First-principles data

RhO2 (P42/mnm) was studied in DFT-PBEsol, where its unit cell volume equals 61.38 Å³ and its number of atoms in the cell equals 6. tetragonal Fe (I4/mmm, tetragonal) was studied in DFT-PBE, where its cell volume V (2 atoms) equals 21.53 Å³. tetragonal AlAu₁₂Ag₃ (P4/mmm, tetragonal) was studied in DFT-r2SCAN, where its unit-cell volume equals 276.0 Å³, its number of formula units Z equals 1 and its volume per atom equals 17.25 Å³. tetragonal LiK₃Cs₂O₂Te (P4̄m2, tetragonal) was studied in DFT-PBEsol, where its unit cell volume (Z = 1) equals 287.2 Å³. Within MACE-MPA-0+D3(BJ) (machine-learned potential), orthorhombic Bi₂Se₃ (Pnma, orthorhombic) is found to have a volume of the unit cell (Z = 4) of 558.1 Å³ and a volume per atom of 27.91 Å³. monoclinic Al₂InSe₃ (C2/m, monoclinic) was studied in SevenNet-0+D3(BJ) (machine-learned potential), where its unit cell volume (Z = 4) equals 614.3 Å³. rhombohedral Zn₄MgSeTe₄ (R3m, rhombohedral) was studied in PET-MAD-S 1.6 (machine-learned potential), where its volume of the conventional unit cell (hexagonal axes) equals 848.3 Å³ and its number of formula units Z equals 3. Within DFT-r2SCAN, hexagonal AlBa₃N₃ (P6₃/m, hexagonal) is found to have a unit cell volume of 324.7 Å³ and a number of atoms in the cell of 14. Within vdW-DF-C09, chalcopyrite GaAgSe₂ is found to have a unit-cell volume (16 atoms) of 404.7 Å³. As2Te2Se (P21/c) was studied in DFT-r2SCAN, where its conventional cell volume (20 atoms) equals 622.4 Å³. blue bronze Mo₁₀K₃O₃₀ was studied in r2SCAN+U, where its unit cell volume equals 1226 Å³, its number of formula units Z equals 2 and its volume per atom equals 14.25 Å³. Within DFT-r2SCAN, cubic Co₈Y₃ (Im3̄m, cubic) is found to have a conventional cell volume (44 atoms) of 675.4 Å³. rhombohedral AlCo₃Ti₂ (R3̄m, rhombohedral) was studied in MS-B86bl, where its cell volume (hexagonal axes, Z = 3) equals 227.3 Å³. tetragonal Al₂GaAs₂Sb (I4̄m2, tetragonal) was studied in PET-OMAD-S+D3(BJ) (machine-learned potential), where its cell volume V (Z = 2) equals 288.8 Å³. cubic SnTiSr₂O₆ (Fm3̄m, cubic) was studied in rigid-ion Morse (force field), where its conventional cell volume equals 509.4 Å³ and its number of atoms in the cell equals 40. Y2Ni6B (Fm-3m) was studied in r2SCAN+rVV10, where its volume of the conventional unit cell equals 464.3 Å³ and its number of atoms in the cell equals 36. Within r2SCAN+rVV10, Ba3Nb4O12 (Im-3m) is found to have a cell volume V of 528.2 Å³ and a number of atoms in the cell of 38. Within DFT-PBEsol, rhombohedral Ni₃Au (R3̄m, rhombohedral) is found to have a unit cell volume (hexagonal axes, Z = 3) of 148.4 Å³. Within BEEF-vdW, hexagonal Au₅Ta (P6̄2m, hexagonal) is found to have a cell volume (Z = 1) of 108.9 Å³. Within DFT-PBEsol, orthorhombic Ni₃O₄ (Cmmm, orthorhombic) is found to have a volume of the conventional unit cell of 130.6 Å³ and a number of formula units Z of 2. Within DFT-PBE, BaSrZrPbO6 (Pmm2) is found to have a unit-cell volume (Z = 1) of 154.3 Å³ and a volume per atom of 15.43 Å³. tetragonal Bi₂Zn₂Ba (I4/mmm, tetragonal) was studied in MACE-MPA-0 (machine-learned potential), where its cell volume V (10 atoms) equals 290.9 Å³. orthorhombic SnZr₄Hf₃ (Pmm2, orthorhombic) was studied in DFT-PBE, where its conventional cell volume equals 182.5 Å³, its number of formula units Z equals 1 and its volume per atom equals 22.81 Å³. Within PET-OMat-S (machine-learned potential), Ba2Mg6In (P-3m1) is found to have a unit-cell volume (9 atoms) of 276.3 Å³.